At the DFT (PBEsol) level, SrTi2SnO6 in Fm-3m shows a volume of the conventional unit cell (40 atoms) of 474.2 Å³ and a volume per atom of 11.85 Å³.
At the DFT (r2SCAN) level, YSc3Cu4 in Im-3m shows a unit cell volume of 286.4 Å³ and a number of atoms in the cell of 16.
According to PBE+D3(BJ), tetragonal BiOCl in P4/nmm has a unit cell volume (Z = 2) of 111.9 Å³ and a volume per atom of 18.65 Å³.
At the optB88-vdW level, Ca₂IrCuN₂ in Pmmm, #47 shows a cell volume V (Z = 1) of 97.31 Å³.
According to DFT (r2SCAN), Zn4O(AsO4)2 in P21/c has a conventional cell volume (Z = 4) of 716.4 Å³ and a volume per atom of 11.94 Å³.
At the MS2 level, rock-salt zirconium(III) nitride in Fm-3m, #225 shows a volume of the unit cell (8 atoms) of 95.20 Å³.
At the DFT (PBE) level, YAlBN₃ in P3m1, #156 shows a volume of the unit cell of 68.52 Å³ and a number of atoms in the cell of 6.
According to PBE+D3(BJ), Sn3S2Se4 in C2/m has a unit cell volume of 441.4 Å³ and a number of formula units Z of 2.